Simulation summary

formula & space group & system & theory & remark & formation energy with Fermi level in mid gap [eV] \\
\hline
La$_3$InO$_6$ & #36 & O vacancy (VO), Wyckoff position 8b at (0.16, 0.01, 0.27), most favourable chemical potential limit for the defect & r2SCAN with HSE06 band edges & further charges may be stable & 0.01 \\